## MoSc₂O₆ (P4₂/mnm)
r2SCAN results
unit-cell volume (18 atoms): 210.2 Å³

## WMoN₄ (P6̄m2)
r2SCAN results
unit cell volume: 114.4 Å³
number of formula units Z: 2

## ZnCu₂SiTe₂S₂ (Fmm2)
r2SCAN results
unit cell volume (32 atoms): 705.0 Å³
volume per atom: 22.03 Å³

## Hf₂ScKO₆ (Amm2)
r2SCAN results
unit cell volume: 275.5 Å³
number of atoms in the cell: 20

## ZnCo₂Fe (Fm3̄m)
PBE results
cell volume V (16 atoms): 185.1 Å³

## Hg₂AgBSe₄ (I4̄)
r2SCANh results
unit cell volume (Z = 2): 383.7 Å³

## Al₃Pt₄Ti (I4/mmm)
PBEsol results
conventional cell volume: 234.5 Å³
number of atoms in the cell: 16
volume per atom: 14.66 Å³

## TaSiC2 (P63mc)
PET-OMat-S (machine-learned potential) results
conventional cell volume: 99.19 Å³
number of formula units Z: 2
volume per atom: 12.40 Å³

## Cu3Au-type InPt₃
LAK results
cell volume V: 68.04 Å³
number of atoms in the cell: 4

## Ga6NP4As (R3)
PBEsol results
unit cell volume (hexagonal axes): 672.4 Å³
number of formula units Z: 3

## KO3Br (R3m)
SevenNet-0+D3(BJ) (machine-learned potential) results
cell volume (hexagonal axes): 259.1 Å³
number of formula units Z: 3

## CuNb₅ (Cmmm)
PBEsol results
volume of the unit cell: 199.0 Å³
number of atoms in the cell: 12
volume per atom: 16.58 Å³

## TiMn4In (F-43m)
r2SCAN results
remark: doubtful
conventional cell volume: 402.0 Å³
number of formula units Z: 4

## L12-ordered Pt₃Co
PBEsol results
volume of the unit cell: 56.24 Å³
number of formula units Z: 1

## Cu2ZnS6 (Pnnm)
r2SCAN+rVV10 results
unit-cell volume (18 atoms): 299.3 Å³

## Ir₂MgLaGe₂ (P3̄m1)
r2SCAN results
conventional cell volume (6 atoms): 114.1 Å³

## Ni₂CoIrSi₄ (Pm)
PBEsol results
unit cell volume (Z = 1): 98.94 Å³

## C₂₀H₂₆N₄NiO₈ (P1̄)
r2SCAN+rVV10 results
unit cell volume (Z = 1): 516.8 Å³

## Zr2Si (I4/mcm)
PET-OMat-S (machine-learned potential) results
unit cell volume: 233.7 Å³
number of formula units Z: 4

## AuRb₂ (P4₂/mnm)
r2SCAN results
cell volume (6 atoms): 342.9 Å³

## Pd₆TaMg (P4/mmm)
r2SCAN results
cell volume (Z = 1): 121.2 Å³

## Co7Ni3 (Amm2)
r2SCAN results
unit-cell volume: 213.8 Å³
number of formula units Z: 2
volume per atom: 10.69 Å³

## epsilon-TaN (P6̄2m)
r2SCAN results
volume of the conventional unit cell (6 atoms): 68.15 Å³

## Au₃Mg₄Sc (Pbam)
r2SCAN results
unit cell volume (16 atoms): 302.9 Å³

## PtZr₃Hf₃Sb₂ (P6̄2m)
PET-OMat-S (machine-learned potential) results
volume of the unit cell (9 atoms): 195.8 Å³
volume per atom: 21.76 Å³

## low clinoferrosilite (FeSiO₃)
r2SCAN+U results
cell volume: 441.2 Å³
number of atoms in the cell: 40

## PbNbTa₇ (Imm2)
SevenNet-0 (machine-learned potential) results
volume of the conventional unit cell: 337.0 Å³
number of formula units Z: 2

## InGa4Sb5 (R3m)
r2SCAN+rVV10 results
cell volume V (hexagonal axes): 891.9 Å³
number of atoms in the cell: 30

## Ga₃BiSe₂ (I4/mmm)
r2SCAN+rVV10 results
volume of the unit cell (Z = 2): 268.6 Å³
volume per atom: 22.38 Å³

## Ag3Cr7O12 (P63/mcm)
r2SCAN+U results
unit-cell volume: 490.2 Å³
number of atoms in the cell: 44
volume per atom: 11.14 Å³

## AlB2-type ZrB₂ (P6/mmm)
PBE results
cell volume (3 atoms): 30.87 Å³

## NiPtSi₂ (Pm)
PBEsol results
unit cell volume: 154.5 Å³
number of atoms in the cell: 12